First-principles data

DFT-r2SCAN run on As₂BaIr₂ in No. 15 finished: bare plasma frequency ω_pl = 2.17 eV, r.m.s. Fermi speed = 3.69 ×10⁵ m/s, product of electrical resistivity ρ and carrier mean free path λ = 40.8 ×10⁻¹⁶ Ω m², minimum plasma energy ħω_p = 1.77 eV, maximum plasma energy ħω_p = 2.59 eV, best-axis ρλ = 28.9 ×10⁻¹⁶ Ω m²
DFT-r2SCAN run on Sc3Ni2Ru in P4/mmm finished: bare plasma frequency ω_pl = 4.50 eV, r.m.s. Fermi speed = 4.60 ×10⁵ m/s, product of electrical resistivity ρ and carrier mean free path λ = 12.1 ×10⁻¹⁶ Ω m², minimum plasma energy ħω_p = 4.47 eV, maximum plasma energy ħω_p = 4.52 eV, best-axis ρλ = 11.8 ×10⁻¹⁶ Ω m²
DFT-r2SCAN run on CuGaPd₂ in No. 123 finished: bare plasma frequency ω_pl = 4.51 eV, r.m.s. Fermi speed = 7.33 ×10⁵ m/s, product of electrical resistivity ρ and carrier mean free path λ = 19.4 ×10⁻¹⁶ Ω m², minimum plasma energy ħω_p = 3.88 eV, maximum plasma energy ħω_p = 5.56 eV, best-axis ρλ = 13.6 ×10⁻¹⁶ Ω m²
DFT-r2SCAN run on Al₅Sc₄Zr in No. 123 finished: bare plasma frequency ω_pl = 2.92 eV, r.m.s. Fermi speed = 3.52 ×10⁵ m/s, product of electrical resistivity ρ and carrier mean free path λ = 22.2 ×10⁻¹⁶ Ω m², minimum plasma energy ħω_p = 2.10 eV, maximum plasma energy ħω_p = 3.25 eV, best-axis ρλ = 18.5 ×10⁻¹⁶ Ω m²
DFT-r2SCAN run on CoNb₆Sn₂ in No. 189 finished: bare plasma frequency ω_pl = 2.46 eV, r.m.s. Fermi speed = 3.00 ×10⁵ m/s, product of electrical resistivity ρ and carrier mean free path λ = 25.5 ×10⁻¹⁶ Ω m², minimum plasma energy ħω_p = 2.10 eV, maximum plasma energy ħω_p = 3.04 eV, best-axis ρλ = 17.4 ×10⁻¹⁶ Ω m²
DFT-r2SCAN run on Ca₂Cu₄Ga₃Sn in No. 115 finished: bare plasma frequency ω_pl = 5.33 eV, r.m.s. Fermi speed = 7.17 ×10⁵ m/s, product of electrical resistivity ρ and carrier mean free path λ = 13.2 ×10⁻¹⁶ Ω m², minimum plasma energy ħω_p = 2.35 eV, maximum plasma energy ħω_p = 6.31 eV, best-axis ρλ = 9.53 ×10⁻¹⁶ Ω m²
DFT-r2SCAN run on HfIr₆Si₄ in No. 187 finished: bare plasma frequency ω_pl = 2.55 eV, r.m.s. Fermi speed = 2.85 ×10⁵ m/s, product of electrical resistivity ρ and carrier mean free path λ = 24.8 ×10⁻¹⁶ Ω m², minimum plasma energy ħω_p = 2.41 eV, maximum plasma energy ħω_p = 2.81 eV, best-axis ρλ = 24.0 ×10⁻¹⁶ Ω m²
DFT-r2SCAN run on Ga₃IrLa₃Pt₂ in No. 189 finished: bare plasma frequency ω_pl = 3.41 eV, r.m.s. Fermi speed = 4.33 ×10⁵ m/s, product of electrical resistivity ρ and carrier mean free path λ = 18.9 ×10⁻¹⁶ Ω m², minimum plasma energy ħω_p = 3.02 eV, maximum plasma energy ħω_p = 4.09 eV, best-axis ρλ = 13.8 ×10⁻¹⁶ Ω m²
DFT-r2SCAN run on IrNi₂Ru in No. 8 finished: bare plasma frequency ω_pl = 5.53 eV, r.m.s. Fermi speed = 3.90 ×10⁵ m/s, product of electrical resistivity ρ and carrier mean free path λ = 6.97 ×10⁻¹⁶ Ω m², minimum plasma energy ħω_p = 3.36 eV, maximum plasma energy ħω_p = 6.44 eV, best-axis ρλ = 5.27 ×10⁻¹⁶ Ω m²
DFT-r2SCAN run on LaNPRu in No. 129 finished: bare plasma frequency ω_pl = 3.78 eV, r.m.s. Fermi speed = 5.42 ×10⁵ m/s, product of electrical resistivity ρ and carrier mean free path λ = 19.1 ×10⁻¹⁶ Ω m², minimum plasma energy ħω_p = 3.70 eV, maximum plasma energy ħω_p = 3.81 eV, best-axis ρλ = 18.2 ×10⁻¹⁶ Ω m²
DFT-r2SCAN run on Ge₅SeY₈ in No. 82 finished: bare plasma frequency ω_pl = 1.58 eV, r.m.s. Fermi speed = 2.05 ×10⁵ m/s, product of electrical resistivity ρ and carrier mean free path λ = 42.5 ×10⁻¹⁶ Ω m², minimum plasma energy ħω_p = 1.51 eV, maximum plasma energy ħω_p = 1.71 eV, best-axis ρλ = 36.9 ×10⁻¹⁶ Ω m²
DFT-r2SCAN run on As₂Au₂La in No. 63 finished: bare plasma frequency ω_pl = 4.28 eV, r.m.s. Fermi speed = 7.07 ×10⁵ m/s, product of electrical resistivity ρ and carrier mean free path λ = 21.3 ×10⁻¹⁶ Ω m², minimum plasma energy ħω_p = 1.85 eV, maximum plasma energy ħω_p = 5.33 eV, best-axis ρλ = 14.9 ×10⁻¹⁶ Ω m²
DFT-r2SCAN run on Ba₃InZn₁₀ in No. 71 finished: bare plasma frequency ω_pl = 3.42 eV, r.m.s. Fermi speed = 5.07 ×10⁵ m/s, product of electrical resistivity ρ and carrier mean free path λ = 23.3 ×10⁻¹⁶ Ω m², minimum plasma energy ħω_p = 2.90 eV, maximum plasma energy ħω_p = 3.76 eV, best-axis ρλ = 19.4 ×10⁻¹⁶ Ω m²
DFT-r2SCAN run on Mn5Si in Cmmm finished: bare plasma frequency ω_pl = 3.48 eV, r.m.s. Fermi speed = 3.53 ×10⁵ m/s, product of electrical resistivity ρ and carrier mean free path λ = 15.3 ×10⁻¹⁶ Ω m², minimum plasma energy ħω_p = 2.69 eV, maximum plasma energy ħω_p = 3.87 eV, best-axis ρλ = 12.7 ×10⁻¹⁶ Ω m²
DFT-r2SCAN run on Ca4Ag3Au in Pmm2 finished: bare plasma frequency ω_pl = 4.60 eV, r.m.s. Fermi speed = 5.72 ×10⁵ m/s, product of electrical resistivity ρ and carrier mean free path λ = 15.1 ×10⁻¹⁶ Ω m², minimum plasma energy ħω_p = 4.09 eV, maximum plasma energy ħω_p = 5.46 eV, best-axis ρλ = 11.2 ×10⁻¹⁶ Ω m²
DFT-r2SCAN run on AlGa₄Zn₂ in No. 166 finished: bare plasma frequency ω_pl = 10.10 eV, r.m.s. Fermi speed = 13.6 ×10⁵ m/s, product of electrical resistivity ρ and carrier mean free path λ = 6.98 ×10⁻¹⁶ Ω m², minimum plasma energy ħω_p = 10.08 eV, maximum plasma energy ħω_p = 10.16 eV, best-axis ρλ = 6.89 ×10⁻¹⁶ Ω m²